MnTeSe4 (space group C2/m)
functional: r2SCAN + SOC
Mn orbital magnetic moment (spin quantization axis along b): 0.030 μB

rhombohedral CoRh₂Pd (space group R3m)
functional: r2SCAN + SOC
orbital magnetic moment of cobalt with spins along c: 0.093 μB

tetragonal Rb₂MnI₂Cl₄ (space group I4/mmm)
functional: r2SCAN + SOC
orbital magnetic moment of manganese with spins along c: -0.011 μB

tetragonal Co₂ZnGa (space group P4/mmm)
functional: r2SCAN + SOC
orbital magnetic moment of cobalt with spins along c: 0.086 μB
orbital moment μL of Co for spins parallel to the a axis: 0.051 μB

tetragonal Hf₂CoPdCu₂Al₂ (space group P4̄m2)
functional: r2SCAN + SOC
orbital moment μL of Co for spins parallel to the a axis: 0.072 μB
orbital magnetic moment of cobalt with spins along c: 0.070 μB

andradite (Ca₃Fe₂Si₃O₁₂)
functional: r2SCAN + SOC
orbital moment μL of Fe for spins parallel to the a axis: 0.011 μB

L12 TaCo₃ (space group Pm3̄m)
functional: r2SCAN + SOC
orbital moment μL of Ta for spins parallel to the a axis: -0.013 μB
orbital moment μL of Co for spins parallel to the a axis: 0.036 μB

cubic Rh₂CrAl (space group Fm3̄m)
functional: r2SCAN + SOC
orbital moment μL of Rh with magnetisation parallel to [1 1 1̄]: -0.009 μB
orbital moment μL of Rh with magnetisation parallel to [1 1̄ 0]: -0.004 μB

cubic Ca₃Fe₄Si₄ (space group I4̄3m)
functional: r2SCAN + SOC
orbital moment μL of Fe for spins parallel to the a axis: 0.055 μB

tetragonal Fr₂MnF₅ (space group P4/mmm)
functional: r2SCAN + SOC
orbital magnetic moment of manganese with spins along c: -0.027 μB
orbital moment μL of Mn for spins parallel to the a axis: -0.004 μB

orthorhombic TaFeNiRu (space group Pmmm)
functional: r2SCAN + SOC
orbital magnetic moment of ruthenium with spins along c: 0.014 μB

orthorhombic CrPtB (space group Cmcm)
functional: r2SCAN + SOC
B orbital magnetic moment (spin quantization axis along b): 0.001 μB
orbital moment μL of B for spins parallel to the a axis: 0.002 μB

cubic CrMnFeSi (space group F4̄3m)
functional: r2SCAN + SOC
orbital moment μL of Cr for spins parallel to the a axis: -0.007 μB
orbital moment μL of Mn for spins parallel to the a axis: 0.013 μB
orbital moment μL of Fe for spins parallel to the a axis: -0.011 μB

orthorhombic MnVO₃ (space group Cmcm)
functional: r2SCAN + SOC
orbital magnetic moment of vanadium with spins along c: -0.011 μB
orbital moment μL of V for spins parallel to the a axis: -0.010 μB

NiPd2 (space group Immm)
functional: r2SCAN + SOC
Ni orbital magnetic moment (spin quantization axis along b): 0.083 μB
Pd orbital magnetic moment (spin quantization axis along b): 0.029 μB
orbital magnetic moment of nickel with spins along c: 0.081 μB
orbital magnetic moment of palladium with spins along c: 0.030 μB

tetragonal Mn₂Co₂Ir₂AlSi (space group P4̄m2)
functional: r2SCAN + SOC
orbital moment μL of Si with magnetisation parallel to [110]: 0.002 μB

Mn2Ru4GaGe (space group R-3m)
functional: r2SCAN + SOC
orbital moment μL of Mn for spins parallel to the a axis: 0.032 μB

Heusler Ni2MnGe (space group Fm-3m)
functional: r2SCAN + SOC
orbital moment μL of Ni for spins parallel to the a axis: 0.020 μB
orbital moment μL of Mn for spins parallel to the a axis: 0.013 μB